Simulation summary

Calculations on Hg₄Zn₃Se₂Te₅ (R3m) with r2SCAN+SOC yield a conventional cell volume (hexagonal axes, 42 atoms) of 1283 Å³.
With PBE, we obtain for Nb (Im3̄m) a cell volume V (2 atoms) of 36.16 Å³.
With rev-vdW-DF2, we obtain for GeWS₂Te₂ (P3m1) a unit cell volume of 135.5 Å³ and a number of atoms in the cell of 6.
With r2SCAN, we obtain for Pb₂Cd₂HgSe₅ (Cm) a unit cell volume (20 atoms) of 647.5 Å³ and a volume per atom of 32.37 Å³.
With r2SCAN+rVV10, we obtain for K₂MgGeTe₄ (I4̄2m) a unit-cell volume of 520.8 Å³, a number of formula units Z of 2 and a volume per atom of 32.55 Å³.
With r2SCAN+rVV10, we obtain for Ba₅W₂O₁₁ (C2/m) a unit cell volume (36 atoms) of 575.6 Å³.
With r2SCAN+rVV10, we obtain for SrHo₂Te₄ (P2/m) a cell volume V (7 atoms) of 251.0 Å³.
Calculations on zinc blende AlAs with GFN1-xTB (tight binding) yield a conventional cell volume of 173.5 Å³ and a number of formula units Z of 4.
Calculations on BaPdAgIn (R3m) with r2SCAN-L yield a unit cell volume (hexagonal axes, 12 atoms) of 331.8 Å³.
Calculations on FrAgSnCl₅F (P1) with PBEsol yield a cell volume V (Z = 1) of 278.7 Å³.
Calculations on MgScCu2 (Immm) with HSE06 yield a cell volume of 131.9 Å³ and a number of atoms in the cell of 8.
Calculations on K3NaS2O8 (P-3m1) with PBEsol yield a volume of the conventional unit cell of 202.9 Å³ and a number of formula units Z of 1.
Calculations on In3AlSb4 (P-4m2) with PET-OMAD-S (machine-learned potential) yield a volume of the conventional unit cell of 264.9 Å³ and a number of formula units Z of 1.
With AM05, we obtain for Nb₃AlC₂ (P6₃/mmc) a volume of the unit cell of 158.4 Å³ and a number of atoms in the cell of 12.
Calculations on Zn₆S₅Te (P3m1) with PBEsol+U yield a unit cell volume (Z = 1) of 248.1 Å³.
Calculations on Ga₂AlP₃ (I4̄m2) with PET-OMat-S+D3(BJ) (machine-learned potential) yield a cell volume V of 242.4 Å³ and a number of formula units Z of 2.